DFT results

We ran DFT (r2SCAN) on BaLa$_2$CdO$_5$ [I4/mcm] and found that its volume of the unit cell is 590.8 Å³, its number of atoms in the cell is 36 and its volume per atom is 16.41 Å³.
When AlB$_2$N$_3$ [C2/m] is calculated with rev-vdW-DF2, the volume of the unit cell is 248.5 Å³ and the number of formula units Z is 4.
When Ag [Fm-3m] is calculated with DFT (PBEsol), the volume of the unit cell (4 atoms) is 66.56 Å³ and the volume per atom is 16.64 Å³.
We ran WC on NaLiBi$_2$O$_6$ [R32] and found that its volume of the unit cell (hexagonal axes) is 387.0 Å³ and its number of formula units Z is 3.
We ran DFT (PBEsol) on Pd$_2$CuIn$_2$ [I4/mmm] and found that its volume of the unit cell (Z = 2) is 164.9 Å³.
We ran RPBE+D3 on GeSSe [P3m1] and found that its volume of the unit cell is 66.15 Å³ and its number of formula units Z is 1.
We ran r2SCAN+rVV10 on ScMnInBi$_3$ [P3m1] and found that its volume of the unit cell is 2111 Å³ and its number of atoms in the cell is 78.
When Ag$_2$AlGaTe$_4$ [Pc] is calculated with GAM, the volume of the unit cell (16 atoms) is 538.8 Å³.
We ran DFT (r2SCAN) on MgZn$_5$O$_6$ [C222] and found that its volume of the unit cell is 283.1 Å³ and its number of formula units Z is 2.
We ran r2SCAN+rVV10 on C16H26B2N2O8 [P1] and found that its volume of the unit cell (54 atoms) is 447.7 Å³.
When LaCuTe [P$\bar{6}$m2] is calculated with SG4, the volume of the unit cell (3 atoms) is 70.13 Å³.
We ran DFT (r2SCAN) on TiCo4Ge3 [I4/mmm] (remark: doubtful) and found that its volume of the unit cell (Z = 2) is 195.0 Å³.
When LiPO$_3$ [I$\bar{4}$2d] is calculated with hybrid DFT (HSE06), the volume of the unit cell (40 atoms) is 459.6 Å³.
We ran r2SCAN+U on V$_2$Mo$_3$O$_{12}$ [P2$_1$2$_1$2] and found that its volume of the unit cell is 1125 Å³ and its number of atoms in the cell is 68.
We ran DFT (r2SCAN) on Mg$_3$CrN$_4$ [C2/m] and found that its volume of the unit cell is 370.5 Å³ and its number of atoms in the cell is 32.
When Hf3Zr2TiAu3Cu3 [Cmm2] is calculated with DFT (PBEsol) (remark: doubtful: it relaxed to a cell whose proportions differ from the given one's by over 8%), the volume of the unit cell is 417.4 Å³ and the number of formula units Z is 2.